{"compound": "zinc gallium sulfide (ZnGa2S4)", "space_group": "P-3m1", "method": "HSE06+D3", "density [g/cm³]": 3.835, "mean distance to the nearest neighbour [Å]": 2.281, "lattice constant a [Å]": 3.688, "lattice constant c [Å]": 24.49, "mean distance from the Ga site to its first shell of neighbours [Å]": 2.423, "experiment": "ZnGa2S4 (phase not stated): density 3.8 g/cm³ (defect chalcopyrite structure uncertain)"}
{"compound": "zirconium molybdenum germanide (ZrMo4Ge3)", "space_group": "I4/mcm", "method": "r2SCAN", "density [g/cm³]": 8.98, "energy above competing phases [meV/atom]": 238, "cohesive energy [eV/atom]": 5.08, "states at Fermi level [per eV per atom]": 0.68}
{"compound": "Al1 Ge2 Ir2 Pd1 Te3", "space_group": "P2_1/c", "method": "r2SCAN+rVV10", "density [g/cm³]": 9.53}
{"compound": "InAl2BiSb2", "space_group": "Imm2", "method": "r2SCAN+rVV10", "density [g/cm³]": 5.41, "energy above competing phases [meV/atom]": 32, "cohesive energy [eV/atom]": 3.19}
{"compound": "Al(CO3)F", "space_group": "P-6", "method": "r2SCAN+rVV10", "density [g/cm³]": 2.41, "energy above competing phases [meV/atom]": 60, "cohesive energy [eV/atom]": 5.94}
{"compound": "cobalt palladium silicide (CoPdSi2)", "space_group": "Pmc2_1", "method": "r2SCAN", "density [g/cm³]": 7.060, "mean distance to the nearest neighbour [Å]": 2.296, "lattice constant a [Å]": 3.267, "lattice constant b [Å]": 6.001, "lattice constant c [Å]": 5.315, "mean distance from the Co site to its 10 nearest neighbours [Å]": 2.502}
{"compound": "GeRuO3", "space_group": "Cmc21", "method": "r2SCAN", "density [g/cm³]": 7.32, "energy above competing phases [meV/atom]": 53, "cohesive energy [eV/atom]": 5.14, "states at Fermi level [per eV per atom]": 0.25}
{"compound": "Sc3ZrCu2", "space_group": "P4/mmm", "method": "r2SCAN+rVV10", "density [g/cm³]": 5.14, "energy above competing phases [meV/atom]": 31, "cohesive energy [eV/atom]": 4.64, "states at Fermi level [per eV per atom]": 0.83}
{"compound": "BaPt(AsO4)2", "space_group": "C2/m", "method": "r2SCAN", "density [g/cm³]": 5.82, "energy above competing phases [meV/atom]": 21, "cohesive energy [eV/atom]": 4.59}
{"compound": "Bi1 O1 S2 Y1", "space_group": "P4/nmm", "method": "vdW-DF3-opt2", "density [g/cm³]": 5.89, "energy above competing phases [meV/atom]": 63}
{"compound": "Co-Ir-Ni-Cu compound CoIrNi2Cu2", "space_group": "C2/m", "method": "PBEsol", "density [g/cm³]": 11.98, "mean distance to the nearest neighbour [Å]": 2.470, "lattice constant a [Å]": 10.95, "lattice constant b [Å]": 2.547, "lattice constant c [Å]": 5.061, "β of the conventional cell [°]": 103.2}
{"compound": "sodium aluminum germanide (NaAl7Ge)", "space_group": "P4/nmm", "method": "r2SCAN+rVV10", "density [g/cm³]": 3.01, "energy above competing phases [meV/atom]": 37, "cohesive energy [eV/atom]": 3.54, "states at Fermi level [per eV per atom]": 0.31}
{"compound": "gadolinium telluride (Gd4Te7)", "space_group": "P-4m2", "method": "r2SCAN+rVV10", "density [g/cm³]": 7.51, "energy above competing phases [meV/atom]": 22, "cohesive energy [eV/atom]": 4.64, "states at Fermi level [per eV per atom]": 0.13}
{"compound": "ordered Mg0.75Zn0.25O", "space_group": "C2/m", "method": "r2SCAN", "density [g/cm³]": 4.47, "energy above competing phases [meV/atom]": 23, "cohesive energy [eV/atom]": 4.86}
{"compound": "TaHfGeSiOx glass (Ta:Hf:Ge:Si = 62:17:11:10)", "method": "r2SCAN+rVV10", "remark": "a learned potential made the glass", "density [g/cm³]": 6.781, "Young's modulus [GPa]": 87.497, "mean coordination of the cations": 5.388, "mean bond length [Å]": 1.941, "formation energy [eV/atom]": -2.982}
{"compound": "mercury titanium oxide (HgTiO3)", "space_group": "R-3", "method": "r2SCAN", "density [g/cm³]": 7.96, "energy above competing phases [meV/atom]": 55, "cohesive energy [eV/atom]": 4.84}
{"compound": "barium zirconium nitride (BaZr2N3)", "space_group": "P-3m1", "method": "r2SCAN", "density [g/cm³]": 6.88, "energy above competing phases [meV/atom]": 58, "cohesive energy [eV/atom]": 6.25, "states at Fermi level [per eV per atom]": 0.22}
{"compound": "glassy Fe–Co–B (74 at.% Fe, 12 at.% Co and 14 at.% B)", "method": "r2SCAN", "remark": "a learned potential made the glass", "density [g/cm³]": 7.576, "mean coordination": 12.5, "mean bond length [Å]": 2.504, "formation energy [eV/atom]": 0.0478}
{"compound": "Ag1 O7 P2 Rh1", "space_group": "P2_1/c", "method": "r2SCAN+D4", "density [g/cm³]": 4.99, "energy above competing phases [meV/atom]": -28}
{"compound": "glassy Co–Zr–Ge–B (73 at.% Co, 9 at.% Zr, 13 at.% Ge and 5 at.% B)", "method": "r2SCAN", "remark": "a learned potential made the glass", "density [g/cm³]": 8.388, "formation energy [eV/atom]": -0.013}
{"compound": "rock-salt NbC", "space_group": "Fm-3m", "method": "r2SCAN", "density [g/cm³]": 7.74, "energy above competing phases [meV/atom]": 8, "cohesive energy [eV/atom]": 7.65, "states at Fermi level [per eV per atom]": 0.35, "experiment": "density 7.82 g/cm³ (face-centred cubic), cohesive energy 1570 kJ/mol (B1)"}
{"compound": "plutonium rhenium boride (PuReB2)", "space_group": "Pnma", "method": "r2SCAN", "density [g/cm³]": 14.8}
{"compound": "LiNbO3-type PbZnO3", "space_group": "R3c", "method": "r2SCAN", "density [g/cm³]": 8.69, "energy above competing phases [meV/atom]": 10, "cohesive energy [eV/atom]": 3.75}
{"compound": "Si-B-O-N glass (cation ratio Si:B = 81:19, N/(N+O) = 0.07)", "method": "r2SCAN+rVV10", "remark": "a learned potential made the glass", "density [g/cm³]": 2.183, "Young's modulus [GPa]": 59.939, "mean coordination of the cations": 3.783, "mean bond length [Å]": 1.594, "formation energy [eV/atom]": -2.713}
{"compound": "zirconium sulfide (Zr21S8)", "space_group": "I4/m", "method": "r2SCAN", "density [g/cm³]": 6.28, "energy above competing phases [meV/atom]": 12, "cohesive energy [eV/atom]": 5.96, "states at Fermi level [per eV per atom]": 0.72}
{"compound": "Cu3 O4 Si1", "space_group": "I-42m", "method": "r2SCAN+U", "density [g/cm³]": 5.30, "energy above competing phases [meV/atom]": 104}
{"compound": "N4 Si2 Zr1", "space_group": "P2_1", "method": "r2SCAN", "density [g/cm³]": 4.37, "cohesive energy [eV/atom]": 6.22}
{"compound": "ZnGa2O2", "space_group": "P21/m", "method": "r2SCAN", "density [g/cm³]": 6.08, "energy above competing phases [meV/atom]": 90, "cohesive energy [eV/atom]": 3.89, "states at Fermi level [per eV per atom]": 0.12}
{"compound": "Ti-Mo-Mn compound TiMoMn4", "space_group": "F-43m", "method": "r2SCAN", "density [g/cm³]": 7.21, "cohesive energy [eV/atom]": 3.84, "states at Fermi level [per eV per atom]": 0.77}
{"compound": "tungsten boride (W3B4)", "space_group": "P-4m2", "method": "r2SCAN", "density [g/cm³]": 14.59, "energy above competing phases [meV/atom]": 134, "cohesive energy [eV/atom]": 7.19, "states at Fermi level [per eV per atom]": 0.38}
{"compound": "palladium silicide (Pd6Si)", "space_group": "Cmcm", "method": "r2SCAN", "density [g/cm³]": 10.71, "energy above competing phases [meV/atom]": 44, "cohesive energy [eV/atom]": 4.49, "states at Fermi level [per eV per atom]": 0.45}
{"compound": "Fe-Co compound Fe2Co13", "space_group": "P-1", "method": "r2SCAN", "density [g/cm³]": 8.87, "energy above competing phases [meV/atom]": 54, "cohesive energy [eV/atom]": 4.72, "states at Fermi level [per eV per atom]": 0.66}